When CaY5As6 (space group #12) is calculated with r2SCAN+rVV10, the real permittivity ε′ at 633 nm is 4.3 and the ε2 at 633 nm is 7.9.

We ran r²SCAN on AuGaAl (space group #131) and found that its real permittivity ε′ at 633 nm is -2.4 and its ε2 at 633 nm is 7.6.

When Y3MgIr8 (space group #160) is calculated with r²SCAN, the real permittivity ε′ at 633 nm is -12 and the ε2 at 633 nm is 41.

We ran r²SCAN on Ca2Pd3AuAl4 (space group #115) and found that its real permittivity ε′ at 633 nm is -13 and its ε2 at 633 nm is 9.8.

When Pt2Bi2Te (space group #11) is calculated with r2SCAN+rVV10, the real permittivity ε′ at 633 nm is -2.0 and the ε2 at 633 nm is 24.

When YZn10Al2 (space group #69) is calculated with r²SCAN, the real permittivity ε′ at 633 nm is -9.6 and the ε2 at 633 nm is 47.

When Hf3Cu2Zn3 (space group P-62m) is calculated with r²SCAN, the real permittivity ε′ at 633 nm is -6.4 and the ε2 at 633 nm is 25.

We ran r²SCAN on MgPd2Te (space group #123) and found that its real permittivity ε′ at 633 nm is -1.4 and its ε2 at 633 nm is 11.

When Hf2CoB2 (space group Cmmm) is calculated with r²SCAN, the real permittivity ε′ at 633 nm is 7.0 and the ε2 at 633 nm is 13.

We ran r²SCAN on Ti6CrIr5 (space group #65) and found that its real permittivity ε′ at 633 nm is 9.8 and its ε2 at 633 nm is 36.

We ran r2SCAN+rVV10 on Sr2Ni2Si (space group #166) and found that its real permittivity ε′ at 633 nm is -2.7 and its ε2 at 633 nm is 7.2.

We ran r²SCAN on Ti6MoRh5 (space group #65) and found that its real permittivity ε′ at 633 nm is 8.3 and its ε2 at 633 nm is 28.